First-principles data

La2AgZn4In3 (P-4m2, no. 115) was studied in r²SCAN, where its average net Bader charge per La atom equals 1.49 e, its average net Bader charge per Ag atom equals -0.58 e, its average net Bader charge per Zn atom equals -0.29 e and its average net Bader charge per In atom equals -0.41 e.
Within r²SCAN, Ti3TaC (C2/m) is found to have a Ti 3d partial density of states at the Fermi level per eV per Ti atom of 1.23, a Ta 5d partial density of states at the Fermi level per eV per Ta atom of 0.85 and a C 2p partial density of states at the Fermi level per eV per C atom of 0.10.
Within r2SCAN+rVV10, 1L-PtS2/1L-MoSSe is found to have an interlayer binding energy per unit area of 16.3 meV Å⁻², an interface spacing of 3.43 angstrom and an interface dipole Δ of 0.0982 eV.
Within r2SCAN+rVV10, PaSBr3 (C2/m, no. 12) is found to have an energy of exfoliation of 8.3 meV Å⁻², an energy per atom required to isolate a layer from the bulk of 40 meV/atom and an interlayer binding energy without relaxation of the isolated layer of 14.9 meV Å⁻².
Within r2SCAN+rVV10, the (1 0 0) surface plane of Co7Pt3 (C2/m, no. 12) is found to have a surface formation energy of 2.6 J/m^2.
Hf4ZnAlC2 (P-6m2, no. 187) was studied in r²SCAN, where its Hf 5d partial density of states at the Fermi level per eV per Hf atom equals 0.61, its Zn 3d partial density of states at the Fermi level per eV per Zn atom equals 0.015, its Al 3p partial density of states at the Fermi level per eV per Al atom equals 0.18 and its C 2p partial density of states at the Fermi level per eV per C atom equals 0.085.
scacchite (MnCl2) (R-3m) was studied in r2SCAN+U+rVV10 and HSE06, where its wavenumber of the highest-lying longitudinal polar phonon equals 290 1/cm.
NiPd3O4 (Fmmm, no. 69) was studied in PBEsol+DMFT, where its calculated energy gap equals 0.0 eV.
HfSb (P2_13, no. 198) was studied in r²SCAN, where its Hf 5d partial density of states at the Fermi level per eV per Hf atom equals 0.60, its Sb 5s partial density of states at the Fermi level per eV per Sb atom equals 0.016 and its Sb 5p partial density of states at the Fermi level per eV per Sb atom equals 0.13.
Within r2SCAN+rVV10, Nd[B(OH)4](SO4)·2H2O (P2_1/m, no. 11) is found to have a valence band DOS mass of 13 m0, an effective DOS N_v (T = 300 K) of 1.2e+21 per cm³ and a splitting of the top two valence bands of 0.00 eV.
Within PBEsol, TiCr2Ga (Fm-3m, no. 225) is found to have a calculated energy gap of 0.0 eV.
Within r²SCAN, MgZn6Ga12 (R-3) is found to have a L* value of 93, a colour parameter a* of 0.00, a CIELAB b* of 2 and a C* (CIELAB color) of 2.
Within PET-OMat-S+D3(BJ) (machine-learned potential), a two-dimensional crystal of In3Ga3STe5 (Cm, no. 8) (1-layer) is found to have a cleaving energy of 0.3 J/m^2.
Within HSE06+D3, Mn3HTe2Br (P2221) is found to have a maximum local magnetic moment of 4.32 Bohr magnetons and a saturation magnetic polarisation J_s of 0.00 T.
Within r2SCAN + SOC, wurtzite-stannite Cu2CdGeS4 (remark: The undoped crystal's own electrons and holes change the coefficient by 10 μV/K or more up to 10¹⁹ per cm³ at 900 K, and the second set's often at heavier doping and lower temperature too. Those values hang on the gap, and on giving electrons and holes the same relaxation time. r2SCAN usually makes a gap too narrow. HSE06 gives these bands a gap of 1.67 eV) is found to have a thermoelectric power of the undoped crystal parallel to the a axis at 600 K of -409 μV K⁻¹, a thermoelectric power of the undoped crystal parallel to the a axis at 900 K of -287 μV K⁻¹, a Seebeck tensor component S_bb at 600 K without doping of -585 μV K⁻¹, a Seebeck tensor component S_bb at 900 K without doping of -396 μV K⁻¹, an undoped thermopower at 600 K with ∇T along c of -574 μV K⁻¹ and an undoped thermopower at 900 K with ∇T along c of -375 μV K⁻¹.
Within r2SCAN with HSE06 band edges, Li_i in cristobalite-like BPO4 (under the most favorable growth conditions for the defect) (remark: further charges may be stable) is found to have a formation energy in the +1 charge state with the Fermi level at the valence band maximum of -3.94 eV.